With PBEsol, we obtain for FeGa3 (P42/mnm) a cell volume (16 atoms) of 246.4 Å³ and a volume per atom of 15.40 Å³.
With optPBE-vdW, we obtain for SnSCNF (Pnma, orthorhombic) a conventional cell volume (Z = 4) of 409.8 Å³.
Calculations on Li2BaGeSe4 (I-42m, tetragonal) with PBE yield a cell volume (16 atoms) of 420.5 Å³.
With r2SCAN, we obtain for K2MgF4 (I4/mmm) a cell volume V (14 atoms) of 205.8 Å³.
With HISS, we obtain for Al4N2AsSb (Pmm2, orthorhombic) a volume of the unit cell (8 atoms) of 130.3 Å³.
With LDA, we obtain for Fe4STe3 (Amm2, orthorhombic) a cell volume of 310.0 Å³, a number of formula units Z of 2 and a volume per atom of 19.38 Å³.
Calculations on YAlN2 (P-6m2, hexagonal) with SevenNet-l3i5+D3(BJ) (machine-learned potential) yield a unit cell volume of 55.63 Å³ and a number of formula units Z of 1.
Calculations on Cd3HgS4 (Pm) with Stillinger-Weber (force field) yield a volume of the unit cell of 199.3 Å³ and a number of formula units Z of 1.